First-principles data

Formula	Space group	Functional	Result
TaCs4AsS3	P1, no. 1	HSE06+D3	net magnetic moment per f.u. 0.00 μB
TiAs2O5	P21	DFT-HSE06	magnetic moment per formula unit 0.00 μB